{"compound": "vanadium(IV) oxide(M1)", "space_group": "P21/c, monoclinic", "method": "r2SCAN meta-GGA", "maximum atomic magnetic moment μ_max [μB]": 0.86, "μ_0M_s [T]": 0.40, "Fermi-level spin polarization magnitude [%]": 100, "energy advantage of parallel spin alignment over the best alternative arrangement [meV per magnetic atom]": 55}
{"compound": "PdZr2H2", "space_group": "I4/mmm, tetragonal", "method": "r2SCAN meta-GGA", "E_form [eV per atom]": -0.59}